First-principles data

compound	theory	work of interfacial separation [J/m²]	shortest film–substrate distance [Å]	interfacial dipole energy [eV]
ferroelectric orthorhombic HfO₂(100)/cubic Rb₂SnCl₆(100) interface	r²SCAN+rVV10	0.320	2.87	1.78